DFT results

- Ni2Te (P63/mmc): SOGGA ΔEf -0.01 eV per atom
- GaInAu2S4 (I-4): r²SCAN ΔEf -0.42 eV per atom
- MoSi2O7 (Ima2): r2SCAN+U bulk elastic modulus 18 GPa
- Ti3SrBa2O9 (Cm), applied [001]–[100] shear of +1.5%: rigid-ion Morse (force field) (remark: doubtful) strain energy 1.127 meV/atom, shear stress component 1.915 GPa